| compound | symmetry | system | method | result |
|---|---|---|---|---|
| BaMg2Ga2N4 | Cm | at 300 K | r2SCAN | cubic forces at classical thermal displacements percent of harmonic 16; four phonon percent of heat carrying phonons scattering 5; tunnelling percent of conductivity 2 |
| BeSe | P42/mnm, no. 136 | 300 K | r2SCAN | cubic forces at classical thermal displacements percent of harmonic 18; four phonon percent of heat carrying phonons scattering 6; tunnelling percent of conductivity 0.00 |
| Mg3Ti2O7 | Cmc21, no. 36 | 600 K | r2SCAN | cubic forces at classical thermal displacements percent of harmonic 20; four phonon percent of heat carrying phonons scattering 18; tunnelling percent of conductivity 54 |
| CsPSeS2 | Immm, no. 71 | 300 K | r2SCAN+rVV10 | cubic forces at classical thermal displacements percent of harmonic 19; four phonon percent of heat carrying phonons scattering 20; tunnelling percent of conductivity 12 |
| La6Sb4O12Te3 | Fd-3m, no. 227 | 600 K | r2SCAN | cubic forces at classical thermal displacements percent of harmonic 22; four phonon percent of heat carrying phonons scattering 8; tunnelling percent of conductivity 28 |
| BaLaCuO4 | I4mm, no. 107 | 300 K | r2SCAN | cubic forces at classical thermal displacements percent of harmonic 15; four phonon percent of heat carrying phonons scattering 18; tunnelling percent of conductivity 9 |
| TiMnNiAl | F-43m, no. 216 | 600 K | r2SCAN | cubic forces at classical thermal displacements percent of harmonic 14; four phonon percent of heat carrying phonons scattering 10; tunnelling percent of conductivity 1 |
| BiNi2FeO6 | R3, no. 146 | 300 K | r2SCAN+U | cubic forces at classical thermal displacements percent of harmonic 16; four phonon percent of heat carrying phonons scattering 3; tunnelling percent of conductivity 2 |
| FeVSbO6 | P42nm, no. 102 | 600 K | r2SCAN+U | cubic forces at classical thermal displacements percent of harmonic 19; four phonon percent of heat carrying phonons scattering 8; tunnelling percent of conductivity 14 |
| Sn5O2(PO4)2 | P-1, no. 2 | 300 K | r2SCAN | cubic forces at classical thermal displacements percent of harmonic 14; four phonon percent of heat carrying phonons scattering 26; tunnelling percent of conductivity 36 |
| MgCd4S5 | R3m, no. 160 | 300 K | r2SCAN+rVV10 | cubic forces at classical thermal displacements percent of harmonic 23; four phonon percent of heat carrying phonons scattering 28; tunnelling percent of conductivity 1 |
| TiFeRhAl | F-43m, no. 216 | 600 K | r2SCAN | cubic forces at classical thermal displacements percent of harmonic 13; four phonon percent of heat carrying phonons scattering 9; tunnelling percent of conductivity 1 |
| BaCo2(AsO4)2 | R-3, no. 148 | 300 K | r2SCAN+U | cubic forces at classical thermal displacements percent of harmonic 16; four phonon percent of heat carrying phonons scattering 9; tunnelling percent of conductivity 10 |
| CdBeO2 | I-42d, no. 122 | 300 K | r2SCAN | cubic forces at classical thermal displacements percent of harmonic 16; four phonon percent of heat carrying phonons scattering 6; tunnelling percent of conductivity 4 |
| MgMnIn4Se8 | R3m, no. 160 | 600 K | r2SCAN+rVV10 | cubic forces at classical thermal displacements percent of harmonic 29; four phonon percent of heat carrying phonons scattering 15; tunnelling percent of conductivity 18 |
| MgHgS2 | Pna21 | at 300 K | r2SCAN | cubic forces at classical thermal displacements percent of harmonic 26; four phonon percent of heat carrying phonons scattering 27; tunnelling percent of conductivity 16 |
| hexagonal ZnIn2S4 | P-3m1, no. 164 | 300 K | r2SCAN+rVV10 | cubic forces at classical thermal displacements percent of harmonic 20; four phonon percent of heat carrying phonons scattering 12; tunnelling percent of conductivity 3 |
| Cr2MoSiO6 | P1, no. 1 | 600 K | r2SCAN+U | cubic forces at classical thermal displacements percent of harmonic 19; four phonon percent of heat carrying phonons scattering 5; tunnelling percent of conductivity 11 |
| Ba3Sc2O5Se | P4/mmm, no. 123 | 300 K | r2SCAN | cubic forces at classical thermal displacements percent of harmonic 14; four phonon percent of heat carrying phonons scattering 11; tunnelling percent of conductivity 6 |
| Rb3GaO3 | C2/m, no. 12 | 300 K | r2SCAN | cubic forces at classical thermal displacements percent of harmonic 21; four phonon percent of heat carrying phonons scattering 17; tunnelling percent of conductivity 25 |
| CaMo2O4 | Pmmn, no. 59 | 600 K | r2SCAN+U | cubic forces at classical thermal displacements percent of harmonic 23; four phonon percent of heat carrying phonons scattering 15; tunnelling percent of conductivity 11 |
| Sr10FeRu4O20 | I4/m, no. 87 | 300 K | r2SCAN+U | cubic forces at classical thermal displacements percent of harmonic 16; four phonon percent of heat carrying phonons scattering 12 |
| NaYO2 | C2/c, no. 15 | 300 K | r2SCAN | cubic forces at classical thermal displacements percent of harmonic 15; four phonon percent of heat carrying phonons scattering 18; tunnelling percent of conductivity 9 |
| thortveitite-type Cd2V2O7 | - | 300 K | r2SCAN | cubic forces at classical thermal displacements percent of harmonic 16; four phonon percent of heat carrying phonons scattering 19; tunnelling percent of conductivity 16 |
| 6H-perovskite Ba3MgSb2O9 | - | 600 K | r2SCAN | cubic forces at classical thermal displacements percent of harmonic 22; four phonon percent of heat carrying phonons scattering 21; tunnelling percent of conductivity 29 |
| anosovite-type Ta3N5 | - | 300 K | r2SCAN | cubic forces at classical thermal displacements percent of harmonic 12; four phonon percent of heat carrying phonons scattering 5; tunnelling percent of conductivity 3 |
| CaLa2Se4 | I-42d | at 300 K | r2SCAN+rVV10 | cubic forces at classical thermal displacements percent of harmonic 16; four phonon percent of heat carrying phonons scattering 9; tunnelling percent of conductivity 15 |
| CuCo2(PO4)2 | P-1, no. 2 | 300 K | r2SCAN+U | cubic forces at classical thermal displacements percent of harmonic 14; four phonon percent of heat carrying phonons scattering 6; tunnelling percent of conductivity 3 |
| CdIn4As4Se | R3m | at 600 K | r2SCAN+rVV10 | cubic forces at classical thermal displacements percent of harmonic 27; four phonon percent of heat carrying phonons scattering 34; tunnelling percent of conductivity 4 |
| Eu3GaO6 | Cmc21, no. 36 | 600 K | r2SCAN | cubic forces at classical thermal displacements percent of harmonic 25; four phonon percent of heat carrying phonons scattering 8; tunnelling percent of conductivity 16 |
| CaPd3In2 | P63/mmc | at 300 K | r2SCAN | cubic forces at classical thermal displacements percent of harmonic 24; four phonon percent of heat carrying phonons scattering 12; tunnelling percent of conductivity 9 |
| NiO | Fm-3m | at 300 K | r2SCAN+U | cubic forces at classical thermal displacements percent of harmonic 17; four phonon percent of heat carrying phonons scattering 10; tunnelling percent of conductivity 0.00 |